According to r²SCAN, MgAl2SiO6 [R3] has a magnetic moment per formula unit of 0.00 μB.

According to r²SCAN, SiO2 [Ia-3] has a magnetic moment per formula unit of 0.00 μB.

According to r²SCAN, Ac3RuO9B [P63] has a magnetic moment per formula unit of 0.00 μB.

According to r2SCAN+rVV10, Au2S3O12 [Cc] has a magnetic moment per formula unit of 0.00 μB.

At the PBE level, SnEuN2 [P3m1] (remark: another spin order may be lower) shows a magnetic moment per formula unit of 6.60 μB.

At the r2SCAN+rVV10 level, B2As3S2 [P3] shows a magnetic moment per formula unit of 0.00 μB.

At the PBE level, Cs3MoF6 [P-31m] shows a magnetic moment per formula unit of 3.0 μB.

According to rVV10+SOC, Ti2WS5Te [P3m1] has a magnetic moment per formula unit of 0.08 μB.

At the r²SCAN level, MnNa4Ge2Se6 [C2] shows a magnetic moment per formula unit of 0.00 μB.

At the r²SCAN level, FeTlO2 [P21] shows a magnetic moment per formula unit of 0.00 μB.

At the r2SCAN+rVV10 level, GaLiO2 [I41/amd] shows a magnetic moment per formula unit of 0.00 μB.

According to B1WC, CsTbS2 [R-3m] (remark: other calculations of this phase find no net moment) has a magnetic moment per formula unit of 6.0 μB.

According to r2SCAN+rVV10, BaSeF [P21/c] has a magnetic moment per formula unit of 0.00 μB.

According to r2SCAN+rVV10, SnSb2Te3 [P-3m1] has a magnetic moment per formula unit of 0.00 μB.

At the r2SCAN+U+rVV10 level, MnFeBr6 [C2/c] shows a magnetic moment per formula unit of 0.00 μB.

According to r²SCAN, V2C [P-3m1] has a magnetic moment per formula unit of 0.00 μB.

According to r²SCAN, L10 MnIr [P4/mmm] has a magnetic moment per formula unit of 0.00 μB.

At the r2SCAN+rVV10 level, In16SiAs15 [I-43m] shows a magnetic moment per formula unit of 0.00 μB.

According to r2SCAN+U+rVV10, MoCoPoO6 [P21212] has a magnetic moment per formula unit of 0.00 μB.

At the r2SCAN+rVV10 level, NaIO2F2 [P2/c] shows a magnetic moment per formula unit of 0.00 μB.

According to MVS, Li2MoOF5 [Cm] has a magnetic moment per formula unit of 1.00 μB.

At the r²SCAN level, NbTi5C3 [C2/m] shows a magnetic moment per formula unit of 0.22 μB.

According to r²SCAN, Ru2GdSiC [Cmcm] has a magnetic moment per formula unit of 0.00 μB.

At the rev-vdW-DF2 level, Sn(NH3)BrCl [P1] shows a magnetic moment per formula unit of 0.00 μB.

At the PBEsol+SOC level, Cd3Ti4 [P6/mmm] (remark: another spin order may be lower) shows a magnetic moment per formula unit of 0.65 μB.

At the r²SCAN level, Zr8C5 [R-3m] shows a magnetic moment per formula unit of 0.00 μB.

According to PBE+U, Co3CdCa2O6 [Fmmm] has a magnetic moment per formula unit of 0.00 μB.

According to BLYP, C15 Co2Ta has a magnetic moment per formula unit of 0.69 μB.

At the PBE level, orthorhombic CrYO3 (remark: not the ground state) shows a magnetic moment per formula unit of 3.0 μB.

At the r2SCAN+U+rVV10 level, VTlSbCl6 [P312] shows a magnetic moment per formula unit of 0.00 μB.

According to HSE03, Ga2AlCo2Ir [I4mm] (remark: another spin order may be lower) has a magnetic moment per formula unit of 2.12 μB.

At the r²SCAN level, SnCs2I4Cl2 [I4/mmm] shows a magnetic moment per formula unit of 0.00 μB.